Calculated properties

IIn in Cmcm by DFT-PBEsol => aggregate shear-wave velocity VS 1.383 km/s, elastic-constant Debye temperature TD 140.6 K
LaO6Sr2Ta in P21/c, temperature: 300 by DFT-r2SCAN => lattice thermal conductivity along the most conductive direction at 300 K (BTE, r2SCAN) 1.94 W m⁻¹ K⁻¹, direction-averaged phonon thermal conductivity of the isotopically pure crystal at 300 K from the Boltzmann transport equation with r2SCAN 1.79 W m⁻¹ K⁻¹, four-phonon scattering rate of heat-carrying phonons normalized to their total rate at 300 K (Boltzmann equation, r2SCAN functional) 18 %, Λ50 at 300 K (phonon BTE, r2SCAN) 12.7 nm
AsFe2Mn in Cmcm by DFT-r2SCAN => magnetization M 0.0 μB per atom
B5CTa4 in Cmcm by DFT-r2SCAN => magnetization M 0.0 μB per atom